melilite-type distrontium magnesium disilicate (Sr2MgSi2O7)
functional: r²SCAN, quasi-harmonic to first order, at constant pressure, with the electrons' part, if any
heat capacity at constant pressure at 300 K by r2SCAN: 212 J/(mol K)

9R-elemental silicon (Si)
functional: r²SCAN, quasi-harmonic to first order, at constant pressure, with the electrons' part, if any
heat capacity at constant pressure at 300 K by r2SCAN: 19.8 J/(mol K)
expt.: Si (α): heat capacity = 19.7 J/(mol K)

Al3O3N [P63/m]
functional: r²SCAN, quasi-harmonic to first order, at constant pressure, with the electrons' part, if any
heat capacity at constant pressure at 300 K by r2SCAN: 110.6 J/(mol K)

MnNiAl2 [P4/mmm]
functional: r²SCAN, quasi-harmonic to first order, at constant pressure, with the electrons' part, if any
heat capacity at constant pressure at 300 K by r2SCAN: 91.6 J/(mol K)

Ca$_2$LaSi$_4$ [Immm, orthorhombic]
functional: r²SCAN, quasi-harmonic to first order, at constant pressure, with the electrons' part, if any
heat capacity at constant pressure at 300 K by r2SCAN: 164.5 J/(mol K)

Y$_2$Ir$_3$Al [R$\bar{3}$m, rhombohedral]
functional: r²SCAN, quasi-harmonic to first order, at constant pressure, with the electrons' part, if any
heat capacity at constant pressure at 300 K by r2SCAN: 146.4 J/(mol K)

Ni$_4$AlSi$_3$ [R3, rhombohedral]
functional: r²SCAN, quasi-harmonic to first order, at constant pressure, with the electrons' part, if any
heat capacity at constant pressure at 300 K by r2SCAN: 180.8 J/(mol K)

NaSrCu [Cmcm, orthorhombic]
functional: r²SCAN, quasi-harmonic to first order, at constant pressure, with the electrons' part, if any
heat capacity at constant pressure at 300 K by r2SCAN: 76.2 J/(mol K)